* tetragonal Ba2SnO4(001)/tetragonal Bi2OS2(001), lattice match 2: r2SCAN+rVV10 W_sep 0.381 J m-2, shortest nearest-neighbor distance across the interface 3.43 angstrom, interface dipole -0.644 eV
* CuAu(101) bonded to TiO2(101) (anatase type): r2SCAN+rVV10 (remark: this method failed a lab check: a work of adhesion's change between two substrates) W_sep 0.62 J m-2, interfacial work of adhesion (bounded above by 2γ of the metal) 0.62 J m-2, Young's contact angle 124 °